First-principles data

Within r2SCAN, the Ni-Co-Cu-In compound Ni$_{6}$Co$_{2}$CuIn$_{6}$ (space group No. 148) is found to have a unit-cell volume (hexagonal axes, 45 atoms) of 712.3 Å³.

Within r2SCAN, silver magnesium vanadium oxide (AgMgVO$_{4}$) (space group No. 82) is found to have a unit-cell volume of 216.2 Å³ and a number of atoms in the cell of 14.

Within r2SCAN, orthorhombic PbHfO$_{3}$ (space group No. 55) is found to have a unit-cell volume of 564.0 Å³, a number of formula units Z of 8 and a volume per atom of 14.10 Å³.

Pd2Pt3Ni3 (space group Pmmm) was studied in PBEsol, where its unit-cell volume equals 106.2 Å³ and its number of atoms in the cell equals 8.

chromium niobium tungsten nitride (CrNbWN$_{3}$) (space group No. 156) was studied in TM (remark: not the ground state; doubtful), where its unit-cell volume (Z = 1) equals 58.61 Å³.

Pb4MgSe5 (space group C2/m) was studied in r²SCAN+rVV10, where its unit-cell volume (Z = 2) equals 546.4 Å³.

In5ScN6 (space group R3) was studied in r2SCAN, where its unit-cell volume (hexagonal axes, Z = 3) equals 556.0 Å³ and its volume per atom equals 15.44 Å³.

aluminum arsenide (AlAs) was studied in PET-OMAD-S (machine-learned potential), where its unit-cell volume (Z = 4) equals 183.2 Å³.

Within PBEsol, lithium nickel lead oxide (Li$_{2}$NiPbO$_{4}$) (space group No. 10) is found to have a unit-cell volume (8 atoms) of 82.44 Å³.

ZrCuInBi (space group P4/nmm) was studied in PET-OMat-S (machine-learned potential), where its unit-cell volume (8 atoms) equals 170.3 Å³.

platinum thallium arsenide (Pt$_{5}$TlAs) (space group No. 123) was studied in PBE, where its unit-cell volume equals 120.2 Å³, its number of atoms in the cell equals 7 and its volume per atom equals 17.17 Å³.

Within r2SCAN, BaYMgO$_{2}$(BO$_{3}$) (space group No. 100) is found to have a unit-cell volume (18 atoms) of 218.7 Å³.

indium gallium aluminum nitride (In$_{3}$GaAl$_{2}$N$_{6}$) (space group No. 8) was studied in MACE-MPA-0 (machine-learned potential), where its unit-cell volume equals 319.9 Å³ and its number of formula units Z equals 2.

the Ba-Au-In compound Ba$_{2}$Au$_{2}$In (space group No. 65) was studied in r2SCAN, where its unit-cell volume (10 atoms) equals 317.5 Å³ and its volume per atom equals 31.75 Å³.

the Sc-Co-Pb compound Sc$_{2}$Co$_{2}$Pb (space group No. 127) was studied in r2SCAN, where its unit-cell volume (10 atoms) equals 178.5 Å³.

CsRbCa2Sb2 (space group P4mm) was studied in r2SCAN, where its unit-cell volume equals 254.9 Å³ and its number of formula units Z equals 1.